Computed values

Crystal & Space group & Theory & Remark & Result \\
\hline
VTaO4 & Cmmm & GGA-PBE & other calculations of this phase find no net moment & magnetic moment 1.99 μB per formula unit \\
CoZr₃Si₃ & C2/m & r²SCAN & - & magnetic moment per formula unit 0.00 μB \\
Gd2AuSn4 & P-4m2 & revPBE & another spin order may be lower & magnetic moment 14.27 μB/formula unit \\
Cd₂AsI₂ & P2₁/c & r2SCAN+rVV10 & - & total spin moment 0.00 μB/formula unit \\